DFT results

## CoRh2Zn (P4/mmm)
r²SCAN results
density of states at the Fermi energy: 0.62 per eV per atom